## Li4MnPdO6 (C2)
r2SCAN+U results
mean field temperature: 12 K
Curie Weiss temperature: 12 K

## Ba2CuSe2I2 (I4/mmm)
r2SCAN+rVV10 results
computed band gap: 0.00 eV

## wurtzite GaN, gallium-site cadmium next to gallium-site calcium (Cd_Ga–Ca_Ga)
DFT-r2SCAN results
lowest energy found relative to the nearest pair (charge -2, 4.5 Å apart): -0.23 eV

## Mn3Cr2Nb(PO4)6 (P1)
r2SCAN+U results
mean electron effective mass: 7.10 m_e

## IrPdGe4 (P4/mmm)
DFT-r2SCAN results
lowest optical phonon at the zone centre (negative if imaginary): 89.87 cm⁻¹

## C14 Laves phase NbCo2, niobium-site hafnium (Hf_Nb), 1 of 12 replaced
BEEF-vdW results
density of states within about 0.4 eV of the Fermi level: 1.547 states/eV per atom
spin polarisation near the Fermi level: -14.11 %
net spin moment of the cell: 18.09 μB
largest spin moment on one atom: 1.146 μB

## Ce2Cl5F2 (Cmmm)
r2SCAN+U results
remark: not an altermagnet
spin polarisation of a current along its best direction: 0.00 %
largest altermagnetic splitting: 0.00 eV
mean altermagnetic splitting: 0.000 eV

## ordered Cd0.25Zn0.75S (P-43m), sulfur-on-cadmium antisite (S_Cd)
r2SCAN with HSE06 band edges results
transition level above valence band (+2/+1): 0.26 eV
transition level below conduction band (+2/+1): 2.67 eV
transition level above valence band (+1/0): 0.87 eV
transition level below conduction band (+1/0): 2.07 eV
transition level above valence band (0/-1): 1.93 eV
transition level below conduction band (0/-1): 1.01 eV